DFT results

Y₃AsP₂ [P3̄m1, #164] by r2SCAN => interband contribution to ε2 at 0.5 eV 0.57, interband contribution to ε2 at 0.75 eV 0.60, interband contribution to ε2 at 1 eV 7.1, interband contribution to ε2 at 1.25 eV 10, interband contribution to ε2 at 1.5 eV 12, interband contribution to ε2 at 2 eV 9.6
Fr₂Li₂P₂Se₆ [C2/m, #12] by r²SCAN+rVV10 => energy above the ground-state hull 12 meV atom⁻¹, ρ 4.52 g cm⁻³, formation energy E_f calculated with spin–orbit coupling (SOC) -0.893 eV atom⁻¹
C₈H₅NO₄ [Pna2₁, #33] by r²SCAN+rVV10 => theoretical smallest valence-to-conduction band separation at the same k-point 3.01 eV
Y4AsPSe2 [P2/m] by r2SCAN (remark: metallic, and in good metals electrons carry most of the heat) => κe (Wiedemann–Franz, 300 K) 37 W m⁻¹ K⁻¹, ratio of bulk modulus to shear modulus 1.53, longitudinal elastic wave velocity (vl) 5.38 km s⁻¹, transverse acoustic velocity 3.18 km s⁻¹, average elastic wave velocity vm 3.52 km s⁻¹, θ_Debye 364 K, minimum lattice contribution to the thermal conductivity 0.79 W m⁻¹ K⁻¹